First-principles data

| compound | space group | method | result |
|---|---|---|---|
| Sr-Pt-Au compound Sr3Pt2Au | Cmmm | r2SCAN | distance to the convex hull 73 meV/atom; E_coh 4.17 eV/atom; N(EF) 0.34 per eV per atom; bare electronic specific heat coefficient γ 4.80 mJ/(mol K²); ρ 9.23 g/cm3; formation energy with SOC -0.753 eV/atom |
| Ta-Co compound TaCo3 | I4/mmm | PBEsol+DMFT | γel 27.184 mJ/(mol K²) |